Cl2OSe [Pmn21, #31]
functional: DFT (r2SCAN)
magnetic moment per formula unit: 0.00 μB

fluorite-type plumbic oxide
functional: DFT (r2SCAN)
magnetic moment: 0.00 μB/formula unit

thallium(I) metaphosphate [P-31c, #163]
functional: r2SCAN+rVV10
magnetic moment per formula unit: 0.00 μB

LuNi3 [R-3m, #166]
functional: DFT (PBE)
total spin moment per formula unit: 0.5 μB

AgAl4Cs3O8 [P-1, #2]
functional: DFT (PBEsol)
magnetic moment: 0.00 μB/formula unit

Mn2PdZn [P4/mmm, #123]
functional: DFT (PBE)
remark: not the ground state
total spin moment: 7.74 μB per formula unit

NbS3V [P6322, #182]
functional: r2SCAN+rVV10
remark: the magnetic order is undecided
net moment per formula unit: 0.00 μB

MoN2Zn [R3m, #160]
functional: rev-vdW-DF2
magnetic moment per formula unit: 0.00 μB

Ca2Pt9Sc8 [P4/mmm, #123]
functional: DFT (r2SCAN)
magnetic moment per formula unit: 0.00 μB

CNSeTl [Pbcm, #57]
functional: r2SCAN+rVV10
total spin moment per formula unit: 0.00 μB

Na2NbSbO6 [P21/c]
functional: DFT (r2SCAN)
M_tot: 0.00 μB per formula unit

CoMnTe2 [Pmma, #51]
functional: DFT (PBEsol)
remark: another spin order may be lower
magnetic moment: 2.43 μB/formula unit

SrHf2N3 [P-3m1]
functional: r2SCAN+rVV10
total spin moment: 0.00 μB/formula unit

As2IrLa2 [P63/mmc, #194]
functional: r2SCAN+rVV10
remark: the magnetic order is undecided
total magnetic moment per formula unit: 0.2 μB

SFWO [Fm-3m, #225]
functional: DFT (PBEsol)
remark: another spin order may be lower
total magnetic moment per formula unit: 4.0 μB

MgZnGe2As4 [P2221]
functional: DFT (r2SCAN)
magnetic moment: 0.00 μB per formula unit